compound	symmetry	system	theory	remark	result
IrO2(110) contact to monolayer HfSe2	-	-	r²SCAN+rVV10 with HSE06 band edges	this method failed a lab check: a barrier's change between two contacts, against spectra	Schottky barrier Φn 0.867 eV; Schottky barrier Φp 0.269 eV
silver gold gallium sulfide AgAuGa2S4	P2221	-	r2SCAN	-	harmonic average of the effective mass of holes over crystal directions 0.401 mₑ
manganese titanium oxide MnTi2O4	I41/a	(001) slab, terminated by 2 O, with 2 Ti beneath, from the bulk band edges	r²SCAN+U	-	surface ionization potential 3.84 eV
beta-Si3N4	-	germanium substitutional on silicon complexed with a germanium substitutional on silicon (Ge_Si–Ge_Si)	PBE0	Ge_Si–Ge_Si(-4) has rearranged away from the named sites; Ge_Si–Ge_Si(-4) may not be converged; some electrons of Ge_Si–Ge_Si(-4) may be the host's own	E_bind for Ge_Si^{-2} + Ge_Si^{-2} → (Ge_Si-Ge_Si)^{-4} (energy released on pairing) -1.48 eV